Computed values

La2Lu2S4TeSe (C2) by SG4 (remark: doubtful: the cell and its end members may not have kept one structure) => ΔE_mix vs. C2/m Lu₄S₄TeSe and C2/m La₄S₄TeSe 25.48 meV per atom